An O vacancy defect in YAlO3 perovskite (site 4c at 0.48 0.25 0.58) was studied in r2SCAN with HSE06 band edges (remark: further charges may be stable), where its (−/2−) CTL above the VBM equals 6.83 eV and its (−/2−) CTL below the CBM equals 0.53 eV.

monoclinic europium hafnium fluoride (EuHfF7) in P21 was studied in r²SCAN, where its electron effective mass along b equals 24 m_e.

Within r²SCAN, orthorhombic Sc3ZrTi intermetallic in Amm2 is found to have a volume scaling exponent of the magnetic moment of 2.48 and a bulk modulus (K) of 66.8 GPa.

Within r²SCAN, monoclinic La5Y7 intermetallic in C2/m is found to have a bulk modulus (K) of 31.6 GPa.

WSe2(0001) with a fcc Co(111) overlayer was studied in r2SCAN+rVV10, where its minimum interfacial distance equals 2.40 Å and its interface dipole barrier equals 0.83 eV.

hexagonal tantalum manganese gallium carbide (TaMnGaC) in P63mc was studied in r²SCAN, where its formation energy equals -0.32 eV/atom.

trigonal manganese iron silicide (MnFeSi) in P-3m1 was studied in r²SCAN, where its cell volume per atom equals 11.9 A^3/atom.

Within r2SCAN+rVV10, trigonal ordered ZnTe0.5Se0.5 in P3m1 (at 300 K) is found to have a frequency below which phonons contribute 50% of κL of 43 cm⁻¹ and a frequency below which phonons contribute 90% of κL of 82 cm⁻¹.